Calculated properties

Q: What does PBEsol give for InPO4 (Pnma)?
A: The unit cell volume (Z = 4) is 299.3 Å³ and the volume per atom is 12.47 Å³.